With HSE06, we obtain for lithium niobite (LiNbO2) a high-frequency dielectric constant of 8.16, a refractive index of 2.86, a double refraction of 1.354, an optical reflectivity at photon energies below Eg of 0.232 and an αel of 6.41 Å³ per formula unit.

With r2SCAN and PBEsol+U, we obtain for PdPt2F9 (C2) a high-frequency dielectric constant of 6.60, a vibrational part of the static dielectric constant of 12.4, a refractive index of 2.57, a double refraction of 0.388, an optical reflectivity at photon energies below Eg of 0.193 and an αel of 25.6 Å³ per formula unit.